Computed values

r2SCAN+rVV10 run on KBeBAs2 (I-4m2) finished: volume of the conventional unit cell = 181.2 Å³, number of atoms in the cell = 10, volume per atom = 18.12 Å³